DFT results

Calculations on Nb3Mo2B12 [R-3m] (spin-orbit: if heavy) with isotropic Eliashberg theory in r2SCAN yield a superconducting Tc within the isotropic approximation to Eliashberg theory of 3.2 K.
With isotropic Eliashberg theory in PBEsol, we obtain for praseodymium monosilicide (PrSi) [Pnma] a superconducting Tc within the isotropic approximation to Eliashberg theory of 0.3 K.